First-principles data

antiperovskite MgNi3C, (1 1 0) surface, 2 Ni termination above MgNiC by DFT (r2SCAN) → work function φ 4.52 eV
orthorhombic Sc3AuO [No. 74], (1 0 0) surface by DFT (r2SCAN) → work function φ 2.77 eV
cubic La4As3 [No. 220], (1 1 0) surface, half a layer of As termination above LaAs by r2SCAN+rVV10 → work function φ 3.14 eV
hexagonal Zr3IrNi2Zn3 [No. 189], (10-10) surface, 12.2 Å slab by vdW-DF2 → work function φ 4.15 eV
monoclinic Ti4ON [No. 10], (0 0 1) surface by DFT (r2SCAN) → work function φ 4.44 eV
cubic UNi4Pt [No. 216], (1 1 0) surface by DFT (r2SCAN) → work function φ 3.82 eV
tetragonal Tc2Al [No. 139], (1 0 5) surface by DFT (r2SCAN) → work function φ 4.38 eV
hexagonal TiNbGaC [No. 187], (10-10) surface, Ga (out of Nb2Ga) termination above 2 Ti (out of Ti2Ga) and 2 C by DFT (r2SCAN) → work function φ 3.96 eV
orthorhombic MnFe2Ni3 [No. 38], (1 1 0) surface, 6.1 Å slab by DFT (PBEsol) → work function φ 4.34 eV
orthorhombic Nd3Te2 [No. 62], (0 1 3) surface by DFT (r2SCAN) → work function φ 2.92 eV
fluorite-type PtAl2 [Fm-3m], (211) surface by DFT (r2SCAN) → work function φ 4.21 eV
cubic CaAu5 [No. 216], (1 0 0) surface, 2 Au termination above Ca by DFT (r2SCAN) → work function φ 4.56 eV
tetragonal Nb5Mo4Al [No. 123], (1 1 0) surface, 6.9 Å slab by hybrid DFT (HSE06) → work function φ 4.72 eV
Ta2CN [P4/mmm], (001) surface, ending in TaC over TaN by DFT (r2SCAN) → work function φ 3.66 eV
hexagonal IrSb [No. 194], (21-30) surface by DFT (r2SCAN) → work function φ 4.93 eV
cubic ScHfCoIr [No. 216], (1 1 1) surface, half a layer of Co termination above Hf by DFT (r2SCAN) → work function φ 3.41 eV